Formula & Symmetry & Method & Result \\
\hline
Ca3SeO6 & #148 & r2SCAN meta-GGA & stiffness coefficient c15 9.1 GPa \\
YbAgO2 & #166 & r2SCAN meta-GGA & largest local spin moment inside an integration sphere 0.90 μ_B \\
cubic SrCl2(111)/α-SeO2(100) interface & - & r2SCAN+rVV10 with HSE06 band edges & valence band offset of SrCl2 with respect to SeO2 1.14 eV; conduction band offset of SrCl2 with respect to SeO2 2.77 eV \\
Pd6CoPtNi4 & #38 & r2SCAN meta-GGA & computed band-gap energy 0.00 eV \\
Ca6In2O & #225 & r2SCAN meta-GGA & L* value 76; CIE a* 6; b* (CIELAB color) 1; chroma C* 6 \\
Cs3Ca2US6 & #12 & r2SCAN+rVV10 & magnitude of the U spin magnetic moment with spin-orbit coupling 1.10 μ_B; total spin moment M_spin with spin–orbit coupling (SOC) 0.93 μB per formula unit \\
V3AuN & #65 & r2SCAN meta-GGA & product of resistivity and electron mean free path along the least favourable axis 35.0 ×10⁻¹⁶ Ω m² \\
CaPdPt2Si2 & #164 & r2SCAN meta-GGA & imaginary part of the interband dielectric function at 3 eV 9.0; imaginary part of the interband dielectric function at 5 eV 7.3 \\
Im-3m Mo(110) on P21/c SrBiO3(10-1) & - & r2SCAN+rVV10 & shortest interatomic distance across the interface 2.02 Å; interface dipole potential 1.22 eV \\
Ni2PdP & #63 & r2SCAN meta-GGA & mass density 8.94 g cm⁻³; ΔE vs. competing phases -25 meV atom⁻¹; E_coh per atom 4.68 eV atom⁻¹; density of states at the Fermi energy 0.41 per eV per atom \\
RbLiBa2Th4CO3F12(001) surface & #67 & band alignment in G0W0 (on r2SCAN's bands) & IP (G0W0, most stable surface) 1.86 eV; depth of the G0W0 quasiparticle conduction band edge below the vacuum level -2.79 eV \\
full-Heusler Ru2TiAl & - & r2SCAN meta-GGA & L* value 76; CIE a* -1; b* (CIELAB color) -2; chroma C* 2 \\
Na2LiAcBr6 & #146 & r2SCAN+rVV10 & electron density-of-states effective mass 0.46 mₑ; CB effective density of states at room temperature 7.8e+18 cm^-3; energy of the next conduction band above the lowest one 0.45 eV; hole effective mass 6.4 mₑ; DOS effective mass m*_DOS (holes) 9.3 mₑ; effective density of states at the valence band edge at room temperature 7.1e+20 cm^-3 \\
SrMn3Cr4O12 & #204 & r2SCAN+U & atomic volume 10.0 A^3/atom \\
Pd3Cu2AuIn6 & #148 & MACE-MPA-0 (machine-learned potential) & atomic volume 21.0 A^3/atom \\
ScNi2RhB & #123 & r2SCAN meta-GGA & Ni quadrupolar coupling constant CQ (absolute value) 3.14 MHz; highest nuclear quadrupole resonance frequency of nickel 1.74 MHz; principal EFG component Vzz at the Rh site -5.35 ×10²¹ V/m²; EFG asymmetry (Rh) 0.00; principal EFG component Vzz at the B site -0.06 ×10²¹ V/m²; EFG asymmetry (B) 0.00 \\